First-principles data

Within r2SCAN, ZnAu₄Sc₂Ca [R3̄m, No. 166] is found to have a DOS at EF with SOC of 0.62 per eV per atom.
Within r2SCAN, Pd₃MgSc₂ [P3̄m1, No. 164] is found to have a spectral reflectance R(λ) at 450 nm of 32 %, a spectral reflectance R(λ) at 550 nm of 42 %, a spectral reflectance R(λ) at 633 nm of 57 % and a spectral reflectance R(λ) at 650 nm of 65 %.